DFT results

Within DFT-r2SCAN, rhombohedral Hf₂Co₃Ir (space group R-3m, rhombohedral) is found to have a Curie point temperature of 808 K, a mean-field transition temperature T_MF of 1230 K, a Weiss constant θ of 1230 K and a magnon bandwidth of 725 meV.
tetragonal CoMnPa₂O₈ (space group I-4, tetragonal) was studied in r2SCAN+U, where its magnetic moment on the cobalt atom equals 2.91 Bohr magnetons and its magnetic moment on the manganese atom equals -3.26 Bohr magnetons.
Within HSE06+SOC, mobile holes (h⁺) in triclinic CuScW₂O₈ (space group P-1, triclinic) is found to have a Seebeck coefficient S at T = 300 K and doping concentration 1e+18 cm⁻³ of 628 uV/K, a Seebeck coefficient S at T = 300 K and doping concentration 1e+19 cm⁻³ of 430 uV/K, a Seebeck coefficient S at T = 300 K and doping concentration 1e+20 cm⁻³ of 240 uV/K and a Seebeck coefficient S at T = 300 K and doping concentration 1e+21 cm⁻³ of 97 uV/K.
Within DFT-r2SCAN, monoclinic BaBiGaO₄ (space group P2₁/m, monoclinic) is found to have a low-frequency dielectric constant of 14.2.